Computed values

| formula | space group | functional | result |
|---|---|---|---|
| AgH3F6 | #2 | r2SCAN+rVV10 | unit cell volume (Z = 2) 212.0 Å³ |
| NbRuO4 | #65 | r2SCAN | unit cell volume (12 atoms) 134.4 Å³ |
| V8Ni | #139 | r2SCAN | unit cell volume (18 atoms) 231.8 Å³ |
| Mg2SiGeBi4 | #82 | SG4 | unit cell volume 530.6 Å³; number of formula units Z 2 |
| Ag2GaAsSe4 | #82 | AM05 | unit cell volume (16 atoms) 416.2 Å³ |
| BaSr2FeSn2O9 | #164 | PBEsol | unit cell volume 193.6 Å³; number of formula units Z 1 |
| Tl3Cu3V2S8 | #5 | r2SCAN | unit cell volume (Z = 2) 751.0 Å³; volume per atom 23.47 Å³ |
| Na2Mn2Nb4O13 | #12 | PBE+U | unit cell volume 610.3 Å³; number of atoms in the cell 42 |
| Ru2InSn | #123 | LDA | unit cell volume 63.39 Å³; number of atoms in the cell 4 |
| Ta5Cr4Mo | #123 | r2SCAN | unit cell volume 150.6 Å³; number of atoms in the cell 10; volume per atom 15.06 Å³ |
| Mg2Zn2S3Se | P3m1 | BLYP+D3 | unit cell volume 178.5 Å³; number of atoms in the cell 8 |
| CaCdAsI | #25 | MS2 | unit cell volume 153.3 Å³; number of formula units Z 1; volume per atom 38.33 Å³ |
| SrCaSi | Pnma | LDA | unit cell volume 337.1 Å³; number of atoms in the cell 12 |
| BaMgS2 | #59 | vdW-DF3-opt1 | unit cell volume (Z = 2) 199.0 Å³ |
| Ba2P | #225 | rev-vdW-DF2 | unit cell volume (Z = 4) 441.2 Å³ |
| PtPdCo4 | #166 | EAM (force field) | unit cell volume (hexagonal axes) 236.0 Å³; number of atoms in the cell 18; volume per atom 13.11 Å³ |
| Cd2STe | #26 | HSE06 | unit cell volume 241.0 Å³; number of atoms in the cell 8 |
| WNi4 | #87 | HSE06 | unit cell volume 113.0 Å³; number of formula units Z 2 |
| Hg4CdO5 | Imm2 | HSE06+D3 | unit cell volume 306.0 Å³; number of formula units Z 2; volume per atom 15.30 Å³ |
| SnGeO4 | #109 | r2SCAN0 | unit cell volume 250.2 Å³; number of formula units Z 4; volume per atom 10.42 Å³ |
| Mg6IrAg2 | #164 | BEEF-vdW | unit cell volume 171.4 Å³; number of formula units Z 1; volume per atom 19.04 Å³ |
| Ta3W | #71 | rev-vdW-DF2 | unit cell volume (8 atoms) 139.0 Å³; volume per atom 17.38 Å³ |
| Sr2ScTaO6 | #87 | MACE-MPA-0 (machine-learned potential) | unit cell volume 270.0 Å³; number of atoms in the cell 20 |
| Cs3KAg2Sb2 | #6 | optB86b-vdW | unit cell volume (8 atoms) 312.3 Å³ |
| Sc2AlN3 | #164 | PBE | unit cell volume (Z = 1) 62.79 Å³ |
| Fe2Pd3Au | #123 | r2SCAN | unit cell volume (6 atoms) 87.36 Å³ |
| Ba2ScHfO6 | Fm-3m | LDA | unit cell volume 557.4 Å³; number of formula units Z 4; volume per atom 13.93 Å³ |
| B2Al3NP4 | R3m | PBEsol | unit cell volume (hexagonal axes, 30 atoms) 437.1 Å³ |
| FePt4Ni4 | I4/mmm | r2SCAN+rVV10 | unit cell volume (18 atoms) 231.1 Å³ |
| CuFeBr4 | #112 | r2SCAN+U+rVV10 | unit cell volume (Z = 2) 333.1 Å³; volume per atom 27.76 Å³ |
| NbWSbP | #44 | HSE06 | unit cell volume (8 atoms) 140.3 Å³; volume per atom 17.54 Å³ |
| Co2SnSe4 | Pmn21 | r2SCAN | unit cell volume 350.7 Å³; number of atoms in the cell 14; volume per atom 25.05 Å³ |